DFT results

Calculations on interstitial Sc in YScO3 (space group Ibca) with hybrid DFT (HSE06) yield an E_ZPL (hole capture, initial charge +2) of 4.17 eV, a Franck–Condon shift for hole capture at charge +2 of 0.84 eV, a mean energy of the phonons coupled to hole capture by a centre of charge +2 of 65 meV, a lower bound on the electron–phonon coupling strength (Huang–Rhys S) for hole capture at defect charge +2 of 12.8, a ΔEb (classical, nonradiative hole capture, q = +2) of 3.31 eV and a free-to-bound emission peak (radiative hole capture, initial q = +2) of 3.33 eV. With r2SCAN+rVV10 with HSE06 band edges, we obtain for Br on S's site in Pd3P2S8 (space group P-3m1) (site 2d at 1/3 2/3 0.6) (remark: further charges may be stable) an E_ZPL (hole capture, initial charge -1) of 1.85 eV, a Franck–Condon shift for hole capture at charge -1 of 0.51 eV, a mean energy of the phonons coupled to hole capture by a centre of charge -1 of 22 meV, a lower bound on the electron–phonon coupling strength (Huang–Rhys S) for hole capture at defect charge -1 of 23.4, a ΔEb (classical, nonradiative hole capture, q = -1) of 0.87 eV and a free-to-bound emission peak (radiative hole capture, initial q = -1) of 1.34 eV. With r2SCAN with HSE06 band edges, we obtain for S on the As site (SAs) in monoclinic BeAs2 (space group C2/c) (site 8f at 0.17 0.06 0.93) a ZPL energy for electron capture by the +1 charge state of 0.60 eV, a Franck–Condon shift for electron capture at charge +1 of 0.15 eV, a mean phonon energy ħω for electron capture at q = +1 of 26 meV, a S (Huang–Rhys, lower bound) for e⁻ capture at q = +1 of 5.9, a classical barrier height Eb for radiationless electron capture at defect charge +1 of 0.34 eV and a peak emission energy Eem for electron capture at charge +1 (if radiative) of 0.45 eV. With r2SCAN+rVV10 with HSE06 band edges, we obtain for a Te vacancy (VTe) in monoclinic Ag2CdSiTe2Se2 (space group C2) a ZPL energy for electron capture by the +2 charge state of 0.70 eV, a Franck–Condon shift for electron capture at charge +2 of 0.42 eV, a mean phonon energy ħω for electron capture at q = +2 of 21 meV, a S (Huang–Rhys, lower bound) for e⁻ capture at q = +2 of 19.4 and a classical barrier height Eb for radiationless electron capture at defect charge +2 of 0.05 eV. With r2SCAN with HSE06 band edges, we obtain for P on the Al site (PAl) in monoclinic InAl2P3 (space group Cc) (site 4a at 0.0 0.42 1) an E_ZPL (hole capture, initial charge +1) of 1.24 eV, a Franck–Condon shift for hole capture at charge +1 of 0.30 eV, a mean energy of the phonons coupled to hole capture by a centre of charge +1 of 37 meV, a lower bound on the electron–phonon coupling strength (Huang–Rhys S) for hole capture at defect charge +1 of 8.2, a ΔEb (classical, nonradiative hole capture, q = +1) of 0.73 eV and a free-to-bound emission peak (radiative hole capture, initial q = +1) of 0.94 eV. With DD-RSH-CAM, we obtain for O vacancy in BaLu2O4 (space group Pnma) (site 4c at 0.07 0.25 0.57) (remark: further charges may be stable) an E_ZPL (hole capture, initial charge +1) of 3.81 eV, a Franck–Condon shift for hole capture at charge +1 of 0.99 eV, a mean energy of the phonons coupled to hole capture by a centre of charge +1 of 47 meV, a lower bound on the electron–phonon coupling strength (Huang–Rhys S) for hole capture at defect charge +1 of 20.9, a ΔEb (classical, nonradiative hole capture, q = +1) of 2.00 eV and a free-to-bound emission peak (radiative hole capture, initial q = +1) of 2.81 eV. Calculations on N on O's site in BaGeTeO6 (space group P-6c2) with r2SCAN with HSE06 band edges yield an E_ZPL (hole capture, initial charge -1) of 2.91 eV, a Franck–Condon shift for hole capture at charge -1 of 1.15 eV, a mean energy of the phonons coupled to hole capture by a centre of charge -1 of 59 meV, a lower bound on the electron–phonon coupling strength (Huang–Rhys S) for hole capture at defect charge -1 of 19.3, a ΔEb (classical, nonradiative hole capture, q = -1) of 0.68 eV and a free-to-bound emission peak (radiative hole capture, initial q = -1) of 1.76 eV. With r2SCAN with HSE06 band edges, we obtain for a P vacancy (VP) in cadmium silicon phosphide chalcopyrite (remark: further charges may be stable) an E_ZPL (hole capture, initial charge -1) of 1.07 eV, a Franck–Condon shift for hole capture at charge -1 of 0.17 eV, a mean energy of the phonons coupled to hole capture by a centre of charge -1 of 33 meV, a ΔEb (classical, nonradiative hole capture, q = -1) of 1.20 eV, a free-to-bound emission peak (radiative hole capture, initial q = -1) of 0.90 eV and an emission FWHM at 300 K for hole capture in charge state -1 of 0.23 eV. With r2SCAN with HSE06 band edges, we obtain for Ca on the Dy site (CaDy) in cubic dysprosium oxide (site 8a at 0 0 0) (remark: further charges may be stable) a ZPL energy for electron capture by the 0 charge state of 4.51 eV, a Franck–Condon shift for electron capture at charge 0 of 1.01 eV, a mean phonon energy ħω for electron capture at q = 0 of 46 meV, a S (Huang–Rhys, lower bound) for e⁻ capture at q = 0 of 22.2, a classical barrier height Eb for radiationless electron capture at defect charge 0 of 3.02 eV and a peak emission energy Eem for electron capture at charge 0 (if radiative) of 3.49 eV. Calculations on Mg on the La site (MgLa) in rhombohedral Ca2LaNbO6 (space group R3) with r2SCAN with HSE06 band edges (remark: further charges may be stable) yield a ZPL energy for electron capture by the 0 charge state of 4.11 eV, a Franck–Condon shift for electron capture at charge 0 of 1.37 eV, a mean phonon energy ħω for electron capture at q = 0 of 52 meV, a S (Huang–Rhys, lower bound) for e⁻ capture at q = 0 of 26.3, a classical barrier height Eb for radiationless electron capture at defect charge 0 of 1.36 eV and a peak emission energy Eem for electron capture at charge 0 (if radiative) of 2.74 eV. Calculations on Ge on the As site (GeAs) in triclinic In3AsSe6 (space group P-1) with r2SCAN+rVV10 with HSE06 band edges (remark: further charges may be stable) yield a ZPL energy for electron capture by the 0 charge state of 0.80 eV, a Franck–Condon shift for electron capture at charge 0 of 0.38 eV, a mean phonon energy ħω for electron capture at q = 0 of 17 meV, a S (Huang–Rhys, lower bound) for e⁻ capture at q = 0 of 22.6, a classical barrier height Eb for radiationless electron capture at defect charge 0 of 0.12 eV and a peak emission energy Eem for electron capture at charge 0 (if radiative) of 0.42 eV. With r2SCAN with HSE06 band edges, we obtain for a F vacancy (VF) in cubic perovskite cesium calcium fluoride (space group Pm-3m) an E_ZPL (hole capture, initial charge 0) of 6.79 eV, a mean energy of the phonons coupled to hole capture by a centre of charge 0 of 34 meV and a free-to-bound emission peak (radiative hole capture, initial q = 0) of 5.43 eV.